r2SCAN meta-GGA run on vasilite (Pd16S7) (remark: metallic, and in good metals electrons carry most of the heat) finished: electron thermal conductivity k_e at room temperature (WF law) = 3.8 W m⁻¹ K⁻¹, Pugh's ratio B/G = 4.15, longitudinal wave velocity = 4.64 km s⁻¹, transverse acoustic velocity = 1.98 km s⁻¹, Debye velocity = 2.24 km s⁻¹, Debye temperature = 265 K, κ_L,min = 0.76 W m⁻¹ K⁻¹
r²SCAN+U run on CrAg2F5 in Immm, no. 71 finished: Ag phonon band center = 87 cm-1, Cr phonon band center = 337 cm-1, F phonon band center = 283 cm-1
r2SCAN meta-GGA run on Cu4Ca4Si3 in Cmcm, no. 63 finished: 3d orbital population per Cu atom (occupied states) = 9.8, centroid of the occupied Cu 3d PDOS (E_F = 0) = -3.67 eV, 3p orbital population per Si atom (occupied states) = 4.0, centroid of the occupied Si 3p PDOS (E_F = 0) = -2.69 eV
r2SCAN meta-GGA run on ZrCe2Ca3P6 in C2/m, no. 12 finished: heat of formation = -1.50 eV atom⁻¹
r2SCAN meta-GGA run on AuBaGe3 in I4mm, no. 107 finished: phonon energy at which the cumulative resistivity at 77 K reaches 50% of its total = 11 meV
r2SCAN meta-GGA run on FeNb8 in Fmmm, no. 69 finished: closest Nb–Fe contact distance = 2.75 Å, closest Nb–Nb contact distance = 2.75 Å
r2SCAN meta-GGA run on YbOs2Si2 in I4/mmm, (001) surface, ending in half a plane of Yb over Si finished: local moment on the ytterbium atoms nearest the surface = 0.18 μB
r2SCAN meta-GGA run on SnMg4B2 in Cm, no. 8 finished: volume per atom = 16.7 Å^3/atom
HSE06 hybrid DFT run on MnPd2In in Fm-3m finished: electronic DOS in a window of about ±0.2 eV centered on the Fermi energy = 0.338 states/eV per atom, spin polarisation in the vicinity of the Fermi level = -12.61 %, highest spin moment of any atom = 4.531 μB [expt.: ordered moment 4.3 μB (cubic, for Mn, 4.2 K)]
r²SCAN+rVV10 run on Ta4Co3Se12 in P-1, no. 2 finished: E_above_hull = 0.0 meV per atom, cohesive energy E_c = 4.99 eV atom⁻¹, density ρ = 7.64 g/cm^3, formation energy E_f calculated with spin–orbit coupling (SOC) = -0.734 eV atom⁻¹
r2SCAN meta-GGA run on Ga3NiSr2 in Pmm2, no. 25 finished: closest Ni–Ga contact distance = 2.38 Å, closest Ga–Ga contact distance = 2.50 Å, closest Sr–Ga contact distance = 3.29 Å, closest Sr–Ni contact distance = 3.32 Å
r²SCANh run on ReTa6La4Rb4SbO28 in P1, no. 1 finished: calculated band gap including spin-orbit coupling = 1.24 eV, energy relative to the most stable decomposition products = 50 meV per atom
HSE06 hybrid DFT run on LiAc2HS3 in Immm finished: calculated smallest direct gap = 2.93 eV, calculated band gap including spin-orbit coupling = 1.99 eV, calculated minimum direct band gap with spin-orbit coupling = 2.90 eV
r²SCAN+rVV10 run on PbAlTe3 in P-31m, no. 162 (remark: doubtful: it includes the strain energy of another functional's geometry) finished: heat of formation = -0.19 eV atom⁻¹
r2SCAN meta-GGA run on ordered Hf2In0.5Al0.5C in P-6m2, no. 187 finished: compression modulus = 142 GPa
r²SCAN+U run on VMg6O8 in Fm-3m, no. 225 finished: elastic shear modulus = 94.9 GPa, Young modulus = 235 GPa, lateral contraction ratio ν = 0.24, density ρ = 3.64 g/cm^3, bulk modulus (K) = 150 GPa, universal anisotropy index A^U = 0.65
r²SCAN with HSE06 band edges run on orthorhombic antiperovskite Ca3AsN, vacancy on the N sublattice (remark: further charges may be stable) finished: ZPL for capture of a valence-band hole (initial charge state +1) = 0.90 eV, Franck-Condon shift d_FC for capture of a hole by a center of charge +1 = 0.41 eV, average phonon energy for hole capture in charge state +1 = 36 meV, lower bound on the HR factor for hole capture at charge +1 = 11.5, classical activation energy for non-radiative capture of a hole by the defect with charge +1 = 0.15 eV, PL peak position for radiative hole capture by the +1 charge state = 0.49 eV
r2SCAN meta-GGA run on Al2Rb2Si3O10 in Fdd2, no. 43 finished: EFG V_zz (Rb) = 3.02 ×10²¹ V/m², Rb quadrupolar asymmetry parameter η_Q = 0.65, magnitude of the Rb quadrupole coupling constant = 9.73 MHz, highest nuclear quadrupole resonance frequency of rubidium = 5.20 MHz, EFG V_zz (Al) = -0.47 ×10²¹ V/m², Al quadrupolar asymmetry parameter η_Q = 0.84
r2SCAN meta-GGA run on cubic rubidium hexafluorotitanate finished: electron effective mass = 31.00 m0
MS1 run on β-gallium(II) sulfide in P63/mmc, no. 194 finished: m_h* (harmonic average over directions) = 0.559 m0
r2SCAN meta-GGA run on PuCrHgO6 in P21/c, no. 14 finished: E_above_hull = 149 meV per atom, cohesive energy E_c = 4.62 eV atom⁻¹, density ρ = 7.74 g/cm^3, formation energy E_f calculated with spin–orbit coupling (SOC) = -1.953 eV atom⁻¹
HSE06 hybrid DFT run on Mg2BaF6 in P4/mmm, no. 123, (100) surface plane, Mg2F4 termination above BaF2, from the bulk band edges finished: surface electron affinity = 0.09 eV
r²SCAN+rVV10 run on Cu(NO3)2 in P-1, at 300 K finished: lattice contribution to the thermal conductivity = 3.7 W m⁻¹ K⁻¹, isotope-pure lattice thermal conductivity (LTC) = 3.7 W m⁻¹ K⁻¹, lattice contribution to the thermal conductivity with 100 nm grains = 3.0 W m⁻¹ K⁻¹, lattice component of thermal diffusivity = 1.5 mm²/s, isochoric heat capacity per unit volume = 2.43 MJ/(m³ K), mode-heat-capacity-weighted average anharmonic linewidth as a percentage of frequency = 2.9
r2SCAN meta-GGA run on Ir2Mg3La4 in P2/m, no. 10 finished: 5d orbital population per La atom (occupied states) = 2.5, centroid of the occupied La 5d PDOS (E_F = 0) = -1.92 eV, 4f orbital population per La atom (occupied states) = 0.2, centroid of the occupied La 4f PDOS (E_F = 0) = -1.77 eV, 5d orbital population per Ir atom (occupied states) = 8.1, centroid of the occupied Ir 5d PDOS (E_F = 0) = -2.58 eV
HSE06 hybrid DFT run on MoGaF6 in R-3, no. 148, (01-12) surface plane, F termination above 2 F, from the bulk band edges finished: E_vac − E_VBM = 8.67 eV
r²SCAN + SOC run on In2CdSiAs4 in I-42m, no. 121 (remark: The undoped crystal's own electrons and holes change the coefficient by 10 μV/K or more up to 10¹⁹ per cm³ at 900 K, and the second set's often at heavier doping and lower temperature too. Those values hang on the gap, and on giving electrons and holes the same relaxation time. r2SCAN usually makes a gap too narrow. HSE06 gives these bands a gap of 0.94 eV) finished: a-axis Seebeck coefficient α_a (undoped, T = 600 K) = -397 uV/K, a-axis Seebeck coefficient α_a (undoped, T = 900 K) = -259 uV/K, intrinsic c-axis thermopower at 600 K = -368 uV/K, intrinsic c-axis thermopower at 900 K = -230 uV/K
HSE06 hybrid DFT run on zinc-blende gallium arsenide, defect pair of a substitutional In impurity at the Ga site and a substitutional Si impurity at the As site (remark: shallow levels aren't counted) finished: minimum stable charge = -1 e
r²SCAN with HSE06 band edges run on Ga4CaO7 in C2/c, no. 15, Ga antisite on the Ca site, in the growth environment that most promotes this defect (remark: further charges may be stable) finished: formation energy ΔE_f with the Fermi level at the center of the bandgap = 0.46 eV
r2SCAN meta-GGA run on MoRuAu2O6 in Cmmm, no. 65 finished: calculated E_g = 0.00 eV
SCAN+rVV10 run on SrCu2O4 in I41/a finished: calculated E_g = 1.02 eV
r2SCAN meta-GGA run on Cr2CdSeS3 in Imm2, no. 44 finished: volume per atom = 20.2 Å^3/atom
r2SCAN meta-GGA run on Al4Ni2ZrSc in Amm2, no. 38 finished: compression modulus = 127 GPa